DFT results

Within r2SCAN, Re6OsIr in P-6m2 (element: Ir) is found to have a mean Ir 4f7/2 core-level shift due to screening of 0.20 eV.